Computed values

Task: estimate the PBEsol result for orthorhombic Cr₂O₃ (chromium sesquioxide) [Immm] (magnetic ordering: 120° spiral).
Answer: largest atomic spin magnetic moment 2.261 μB and magnetic energy difference ΔE vs. the FM-start calculation -65.29 meV per Cr atom
Experiment gives Cr2O3 (corundum, R-3c) an ordered moment of 2.76 μB (for Cr).

Q: What does HSE06 give for rhombohedral VMn₃Te₈ [R3̄m]?
A: The largest atomic spin magnetic moment is 3.834 μB.

Task: estimate the optB88-vdW result for tetragonal BiFeO₃ (bismuth iron oxide) [P4mm].
Answer: largest atomic spin magnetic moment 3.676 μB
Experiment gives BiFeO3 (perovskite, R3c) an ordered moment of 3.7 μB (for Fe, neutron diffraction).

Task: estimate the HSE06 result for Gd2Mn2O7 [C2/m] (-3.6% uniaxial strain along [100], other dimensions held).
Answer: largest atomic spin magnetic moment 6.863 μB